Simulation summary

- wurtzite indium nitride, (0001)-plane biaxial strain: -1.6%: PBEsol on HSE06 bands + SOC (remark: doubtful) μ<sub>h</sub> (300 K, perpendicular to the strained plane) 51.52 cm²/(V s) [experimental value: unstrained InN (wurtzite, P63mc): hole mobility = 30 cm²/(V s) (300 K)]